MgNi3Ti2 (P4/mmm, #123) by DFT (r2SCAN) → energy above hull (E_hull) 37 meV per atom, cohesive energy per atom 4.50 eV atom⁻¹, N(E_F) 0.81 per eV per atom, band value of the electronic specific heat coefficient 11.40 mJ/(mol K²), mass per unit volume 5.92 g/cc